DFT results

crystal & space group & system & method & result \\
\hline
CoAuO2 & No. 194 & at 600 K & r²SCAN+U & median v_g (heat carriers, lowest-κ direction) 2.3 km s⁻¹; median lifetime of heat-carrying phonons along the direction of lowest thermal conductivity 20 ps \\
CaB2S4 & Pbcn & at 300 K & DFT-r2SCAN & v_median of heat carriers along the axis of largest κ 2.6 km s⁻¹; median τ_ph (heat carriers, highest-κ direction) 1.0 ps \\
RbNb2PS10 & No. 7 & at 300 K & DFT-r2SCAN & v_median of heat carriers along the axis of largest κ 1.4 km s⁻¹; median τ_ph (heat carriers, highest-κ direction) 1.6 ps \\
chalcostibite-type copper antimony diselenide & - & at 300 K & r²SCAN+rVV10 & median v_g (heat carriers, lowest-κ direction) 1.3 km s⁻¹; median lifetime of heat-carrying phonons along the direction of lowest thermal conductivity 35 ps \\
NaZnHSe & No. 166 & at 300 K & DFT-r2SCAN & median v_g (heat carriers, lowest-κ direction) 1.4 km s⁻¹; median lifetime of heat-carrying phonons along the direction of lowest thermal conductivity 7.8 ps \\
SrBiSbO6 & No. 163 & at 600 K & DFT-r2SCAN & v_median of heat carriers along the axis of largest κ 2.1 km s⁻¹; median τ_ph (heat carriers, highest-κ direction) 7.1 ps \\
strontium metavanadate (SrV2O6) & No. 62 & at 300 K & DFT-r2SCAN & median v_g (heat carriers, lowest-κ direction) 1.9 km s⁻¹; median lifetime of heat-carrying phonons along the direction of lowest thermal conductivity 6.8 ps \\
cesium nickel chloride (CsNiCl3) & No. 194 & at 300 K & r²SCAN+U+rVV10 & median v_g (heat carriers, lowest-κ direction) 1.4 km s⁻¹; median lifetime of heat-carrying phonons along the direction of lowest thermal conductivity 8.9 ps \\